Simulation summary

* CoCrTe4 (cobalt chromium telluride) (P2/m, #10): r²SCAN+rVV10 mean Bader basin volume (Co) 12.1 Å³, mean Bader basin volume (Cr) 12.0 Å³, mean Bader basin volume (Te) 30.4 Å³
* MgCdSe2 (I-42d): r²SCAN+rVV10 mean Bader basin volume (Mg) 6.8 Å³, mean Bader basin volume (Cd) 22.0 Å³, mean Bader basin volume (Se) 39.9 Å³
* Ta-Pd-Au compound TaPd6Au5 (Cmmm, #65): r2SCAN meta-GGA mean Bader basin volume (Ta) 12.6 Å³, mean Bader basin volume (Pd) 15.4 Å³, mean Bader basin volume (Au) 17.6 Å³
* LaCuSe2 (lanthanum copper selenide) (P2/m, #10): r²SCAN+rVV10 mean Bader basin volume (La) 21.5 Å³, mean Bader basin volume (Cu) 15.2 Å³, mean Bader basin volume (Se) 32.4 Å³
* Hf-Co-Ni compound Hf2CoNi (Fm-3m, #225): r2SCAN meta-GGA mean Bader basin volume (Hf) 14.2 Å³, mean Bader basin volume (Co) 17.6 Å³, mean Bader basin volume (Ni) 17.4 Å³
* Ni-Zn compound Ni2Zn (C2/m, #12): r2SCAN meta-GGA mean Bader basin volume (Ni) 11.4 Å³, mean Bader basin volume (Zn) 10.8 Å³
* ScHf4Ti (C2): r2SCAN meta-GGA mean Bader basin volume (Sc) 12.7 Å³, mean Bader basin volume (Hf) 25.2 Å³, mean Bader basin volume (Ti) 16.6 Å³
* WS2 (tungsten sulfide) (P-6m2, #187): r²SCAN+rVV10 mean Bader basin volume (W) 12.7 Å³, mean Bader basin volume (S) 21.7 Å³